Simulation summary

RbCrSnS<sub>4</sub> [No. 6] by r2SCAN+rVV10 -> energy above hull 0.0 meV/atom, cohesive energy 3.92 eV/atom, density 3.60 g/cm³, formation energy with spin-orbit coupling -1.007 eV/atom